Crystal	Space group	Functional	Remark	Result
Cd3AgAu3Co	P4mm	PET-OMat-S (machine-learned potential)	-	volume of the conventional unit cell 144.9 Å³; number of formula units Z 1; volume per atom 18.12 Å³
TiMo	Cmmm	PBEsol	-	volume of the conventional unit cell (4 atoms) 61.52 Å³
CoPtOSe	R3m	MACE-MPA-0 (machine-learned potential)	doubtful: it relaxed to a cell whose proportions differ from the given one's by over 8%	volume of the conventional unit cell (hexagonal axes, 12 atoms) 178.4 Å³; volume per atom 14.86 Å³
indium monoarsenide (InAs)	-	HSEsol	-	volume of the conventional unit cell (8 atoms) 221.3 Å³
BiCsSSe	R3m	LDA	-	volume of the conventional unit cell (hexagonal axes) 365.5 Å³; number of formula units Z 3; volume per atom 30.46 Å³
Pb2Au5Ca	Immm	PBEsol	-	volume of the conventional unit cell 361.1 Å³; number of formula units Z 2
La3SbAs2	Immm	PBEsol	-	volume of the conventional unit cell (12 atoms) 362.1 Å³
Al2Mg15Sr2	R-3m	r²SCAN	-	volume of the conventional unit cell (hexagonal axes, 57 atoms) 1411 Å³